Calculated properties

* palladium gold fluoride (PdAu2F8) (space group P2_1/c), (10-1) surface, outermost layer F, subsurface AuF2 (out of AuF3), F (out of AuF3) and Pd: r2SCAN meta-GGA site-projected magnetic moment of the outermost Pd atoms 0.00 μB
* FeGa2S4 (space group P-3m1), (0001) surface, ending in S over Ga: r2SCAN+rVV10 site-projected magnetic moment of the outermost Fe atoms 3.43 μB
* Fe2Ca3O5Cl2 (space group I4/mmm), (105) surface, outermost layer a half-occupied layer of Ca, subsurface O: r2SCAN+U+rVV10 site-projected magnetic moment of the outermost Fe atoms 3.65 μB